Calculations on SnGe3Si4C8 (R3m) with PET-MAD-S 1.6 (machine-learned potential) yield a unit cell volume (hexagonal axes) of 559.6 Å³ and a number of atoms in the cell of 48.